Task: estimate the r²SCAN+U result for K2Co(SeO4)2·2H2O (space group P-1).
Answer: Bader partial charge averaged over K sites 0.89 e, Bader partial charge averaged over Co sites 1.49 e, Bader partial charge averaged over H sites 0.63 e, Bader partial charge averaged over Se sites 2.95 e and Bader partial charge averaged over O sites -1.17 e